First-principles data

Task: estimate the r2SCAN result for the (10-10) surface of BaSiF6 (R-3m) (ending in F (out of 3 F) over 2 F (out of 3 F) and BaSi, from the bulk band edges).
Answer: E_vac − E_VBM 9.4 eV

Q: What does HSE06 give for monoclinic PdAg3F7(110) (Cm, No. 8) (top layer F, then Ag, F and F, from the bulk band edges)?
A: The E_vac − E_VBM is 7.3 eV.

Q: What does r2SCAN+U give for the (013) surface of CaMnSnO4 (Pnma)?
A: The E_vac − E_VBM is 4.2 eV.

Q: What does HSE06 give for double perovskite barium manganese tungstate(110) (top layer 2 O, then Ba2MnWO2, from the bulk band edges)?
A: The E_vac − E_VBM is 5.8 eV.

Task: estimate the LDA result for monoclinic SrSbS2I(010) (P2_1/m, No. 11) (15.7 Å thick film).
Answer: E_vac − E_VBM 5.4 eV

Task: estimate the HISS result for tetragonal MoLu2O6(101) (I-42m, No. 121) (3.9 Å thick film).
Answer: E_vac − E_VBM 8.3 eV

Q: What does r2SCAN give for a (001)-oriented surface of monoclinic TbO(OH) (terbium oxyhydroxide) (P2_1/m, No. 11) (top layer O, then H, from the bulk band edges) (remark: 4f levels left out)?
A: The E_vac − E_VBM is 4.9 eV.

Q: What does HSE06 give for the (110) surface of ZrRhBi (F-43m) (ending in ZrRhBi over ZrRhBi, from the bulk band edges)?
A: The E_vac − E_VBM is 4.2 eV.

Task: estimate the HSE06 result for a (110)-oriented surface of orthorhombic Ga2S3 (gallium sesquisulfide) (Imm2, No. 44) (top layer S, then Ga, from the bulk band edges).
Answer: E_vac − E_VBM 6.8 eV

Task: estimate the r2SCAN result for monoclinic ZnSO4·H2O(011) (C2/c, No. 15) (top layer O, then 2 O, from the bulk band edges).
Answer: E_vac − E_VBM 8.1 eV

Q: What does HSE06 give for the (100) surface of diamond cubic Si (Fd-3m) (ending in Si over Si, from the bulk band edges)?
A: The E_vac − E_VBM is 5.4 eV.
In the lab, the (100) surface of Si (Fd-3m) shows a surface ionisation energy of 5.3 eV (diamond, single crystal, (100) face, clean 2x1 reconstructed surface).

Q: What does r2SCAN+rVV10 give for rhombohedral Pt2NaS3(0001) (R-3m, No. 166)?
A: The E_vac − E_VBM is 4.2 eV.

Q: What does HSE06 give for orthorhombic Fe2La2S5(010) (Cmc2_1, No. 36) (top layer FeS2, then S, from the bulk band edges)?
A: The E_vac − E_VBM is 5.8 eV.

Task: estimate the EV93 result for the (100) surface of HgZn2S3 (Imm2) (7.8 Å film).
Answer: E_vac − E_VBM 5.6 eV

Q: What does r2SCAN+rVV10 give for hexagonal ordered W0.25Mo0.75S2(0001) (P-6m2, No. 187) (top layer S, then Mo, S, S and W, from the bulk band edges)?
A: The E_vac − E_VBM is 5.4 eV.

Q: What does r2SCAN give for skutterudite Co2Ge3S3(10-11) (R-3, No. 148) (top layer Ge2S2, then GeS2, from the bulk band edges)?
A: The E_vac − E_VBM is 5.0 eV.